Sm6Co2Ga [Immm] | r²SCAN | 5d-projected local density of states at the Fermi level per eV per samarium atom 0.63 | 3d-projected local density of states at the Fermi level per eV per cobalt atom 0.43 | 4s-projected local density of states at the Fermi level per eV per gallium atom 0.039 | 4p-projected local density of states at the Fermi level per eV per gallium atom 0.35
MgNi₁₁ [C2/m, no. 12] | r²SCAN | 3d-projected local density of states at the Fermi level per eV per nickel atom 0.94
YAg₂Zn₃ [P6/mmm, no. 191] | r²SCAN | 4d-projected local density of states at the Fermi level per eV per yttrium atom 1.20 | 4d-projected local density of states at the Fermi level per eV per silver atom 0.048 | 3d-projected local density of states at the Fermi level per eV per zinc atom 0.008
GdRu₂Ge₂ [I4/mmm, no. 139] | r²SCAN | 5d-projected local density of states at the Fermi level per eV per gadolinium atom 0.55 | 4f-projected local density of states at the Fermi level per eV per gadolinium atom 0.033 | 4d-projected local density of states at the Fermi level per eV per ruthenium atom 0.61 | 4s-projected local density of states at the Fermi level per eV per germanium atom 0.034 | 4p-projected local density of states at the Fermi level per eV per germanium atom 0.18
Ba₂Ag₅Sn₃ [Ibam, no. 72] | r²SCAN | 5d-projected local density of states at the Fermi level per eV per barium atom 0.55 | 4d-projected local density of states at the Fermi level per eV per silver atom 0.068 | 5s-projected local density of states at the Fermi level per eV per tin atom 0.039 | 5p-projected local density of states at the Fermi level per eV per tin atom 0.73
Sr₂IrO₃ [Immm, no. 71] | r²SCAN | 4d-projected local density of states at the Fermi level per eV per strontium atom 0.027 | 5d-projected local density of states at the Fermi level per eV per iridium atom 0.97 | 2p-projected local density of states at the Fermi level per eV per oxygen atom 0.14
CoNi₉Ge₂ [P4/mmm, no. 123] | r²SCAN | 3d-projected local density of states at the Fermi level per eV per cobalt atom 0.61 | 3d-projected local density of states at the Fermi level per eV per nickel atom 0.66 | 4s-projected local density of states at the Fermi level per eV per germanium atom 0.029 | 4p-projected local density of states at the Fermi level per eV per germanium atom 0.12
Zr₄Ni₂N [Fd3̄m, no. 227] | r²SCAN | 4d-projected local density of states at the Fermi level per eV per zirconium atom 0.70 | 3d-projected local density of states at the Fermi level per eV per nickel atom 0.49 | 2p-projected local density of states at the Fermi level per eV per nitrogen atom 0.019